DFT-r2SCAN run on ordered Hf0.5Zr2.5N2 [C2/m, #12] finished: incompressibility = 192 GPa